compound  symmetry  case  theory  remark  result
ScNaS2  R-3m  -  DFT-r2SCAN  -  Pugh's ductility index (B/G) 1.47; vl 6.31 km s⁻¹; transverse sound velocity 3.77 km s⁻¹; vm 4.17 km s⁻¹; Debye temperature (ΘD) 457 K; lower limit of lattice thermal conductivity 1.0 W m-1 K-1
PbLa2ZrO7  Imma  -  DFT-r2SCAN  -  V/N 14.8 Å³/atom
PbAs2O6  P-31m  Mo_As  r2SCAN with HSE06 band edges  -  charge-state transition level (+/0) referenced to the VBM 1.66 eV; donor ionization energy (+/0) 2.20 eV
La8AuZn2  P-1  -  DFT-r2SCAN  -  unit-cell parameter a 5.348 Å; lattice constant b 6.955 Å; lattice constant c 9.797 Å
InAu3  P6_3/mmc  -  DFT-r2SCAN  -  computed bandgap energy 0.00 eV
MgLaPtIn3  Pmma  -  DFT (LDA)  -  electronic density of states near the Fermi level (within about 0.4 eV) 0.386 states/eV per atom
Ba3PN  P6_3/mmc  -  r2SCAN+rVV10  has imaginary modes  most negative vibrational frequency of the lattice -32 cm⁻¹; maximum phonon frequency 481 cm⁻¹
AlMnTe4  P2/m  -  r2SCAN+rVV10  -  nearest-neighbour Mn–Te distance 2.69 Å; nearest-neighbour Al–Te distance 2.76 Å
Tl2ThPo3  C2/m  -  r2SCAN+rVV10  -  Bader partial charge averaged over Th sites 1.89 e; Bader partial charge averaged over Tl sites 0.40 e; Bader partial charge averaged over Po sites -0.90 e
Ga3CuV12  Pmmm  -  DFT-r2SCAN  -  computed bandgap energy 0.00 eV
TbCrGeO5  Pbam  -  r2SCAN+U  4f moments left out  maximum local magnetic moment 2.37 μB; saturation magnetic polarisation Js 0.00 T; lowest energy among non-FM spin configurations, referenced to FM -38 meV per magnetic atom
Rb2KAg3Bi2  R-3m  -  r2SCAN+rVV10  -  energy above the ground-state hull 29 meV/atom; energy of cohesion 2.44 eV/atom; crystal density 5.95 g/cc; energy of formation including the spin-orbit interaction -0.276 eV/atom
CdCN2 (cadmium cyanamide)  R-3m  N_i, in equilibrium with the phases into which the crystal would decompose  r2SCAN with HSE06 band edges  -  formation energy for EF in the middle of the band gap 3.87 eV
Im-3m W(110) on Fm-3m Co2FeAl(110)  -  -  r2SCAN+rVV10  -  interfacial work of separation 5.37 J/m²; shortest distance across the interface 2.49 Å; work function difference (W minus Co2FeAl) -0.0694 eV
IrMn  P-6m2  -  DFT-r2SCAN  -  magnetic moment per atom 0.00 μ_B/atom
rock-salt CaO  Fm-3m  -  derived from AFQMC on cohesion (with the RPA's size correction)  -  electron correlation contribution to the cohesive energy 1.81 eV/atom